Computed values

Within r2SCAN+U, TlBiMn2O6 (R3) is found to have an electron density of states mass of 0.77 m_e, an effective density of conduction states at 300 K of 1.7e+19 per cm³, a distance to the next conduction band of its spin of 1.36 eV, a distance to the conduction bottom of the other spin of 0.03 eV, a hole mass of 0.56 m_e and a hole density of states mass of 1.7 m_e.
Within r²SCAN, ZrHfAmKO6 (Cm) is found to have a calculated band gap of 0.8 eV.